{"formula": "glassy hafnium zirconium silicon aluminum oxynitride (Zr/(Hf+Zr+Si+Al) = 0.23, Si/(Hf+Zr+Si+Al) = 0.18, Al/(Hf+Zr+Si+Al) = 0.14, N/(N+O) = 0.23)", "xc": "r²SCAN with HSE06's shift", "remark": "a learned potential made the glass", "calculated optical band gap (Tauc) [eV]": 3.904, "optical constant n at 633 nm": 2.143}
{"formula": "cubic spinel ZnGa₂O₄", "xc": "HSE06+D3", "calculated band gap E_g [eV]": 4.55}
{"formula": "Pt4Cu5", "sg": "I4/mmm", "xc": "r²SCAN", "shear modulus G [GPa]": 64.3, "Young's modulus of elasticity [GPa]": 175, "Poisson's ratio (μ)": 0.36, "density [g cm⁻³]": 15.3, "inverse volume compressibility [GPa]": 210, "universal anisotropy": 1.6}
{"formula": "orthorhombic CaNb₂O₄(010) with a cubic Na(111) overlayer", "xc": "r²SCAN+rVV10", "remark": "this method failed a lab check: work of separation", "work per unit area to separate the interface into two free surfaces [J m-2]": 1.09}
{"formula": "brownmillerite Sr₂Co₂O₅", "sg": "Ima2", "xc": "r²SCAN", "asymptotic Curie temperature [K]": 17}
{"formula": "Gd1.5Bi0.5Sn2O7", "sg": "Fd-3m", "case": "random alloy", "xc": "HSE06", "remark": "The cell didn't keep the structure that is given, since the atoms of one kind of site moved 0.09 Å together, so its values are those of a distorted form", "calculated band gap E_g [eV]": 4.51}
{"formula": "Cs₂Cd₃Te₄", "sg": "Ibam", "xc": "r²SCAN+rVV10", "net magnetic moment μ [μB per atom]": 0.00}
{"formula": "2D heterostructure phosphorene/PtSeTe", "xc": "r²SCAN+rVV10 with HSE06 band edges", "remark": "this method failed a lab check: barrier for holes", "ΔE_v (PtSeTe relative to phosphorene) [eV]": 0.464}
{"formula": "La3Ir2Ga4", "sg": "C2/m", "case": "193Ir Mössbauer spectrum", "xc": "r²SCAN", "Ir isomer shift relative to Ir metal [mm/s]": 1.25}
{"formula": "C₁₂H₁₃NO₃", "sg": "P2₁", "xc": "r²SCAN+rVV10", "electric field gradient V_zz at N [×10²¹ V/m²]": -7.57, "EFG asymmetry parameter η at the N site": 0.31, "modulus of the nitrogen nuclear quadrupole coupling e²Qq/h [MHz]": 3.74, "highest N NQR frequency [MHz]": 3.10}
{"formula": "TlNb₄O₅F", "sg": "P4/mmm", "xc": "r²SCAN", "root-mean-square band velocity at E_F [10⁵ m/s]": 4.32}
{"formula": "TiCuAl₂", "sg": "P4/mmm", "xc": "HSE06", "calculated band gap E_g [eV]": 0.00}